HfNF [F-43m] by DFT-PBE => unit-cell volume 139.6 Å³, number of atoms in the cell 12
InCaF3 [R-3c] by DFT-r2SCAN => conventional cell volume (hexagonal axes) 518.4 Å³, number of formula units Z 6, volume per atom 17.28 Å³